r2SCAN+U and HSE06 predicts that Ba4SrMn2O9 in P321 (remark: signs depend on the cell's orientation) has a piezoelectric stress coefficient (e11) of 0.15 C/m² and a piezoelectric stress coefficient (e14) of 0.01 C/m².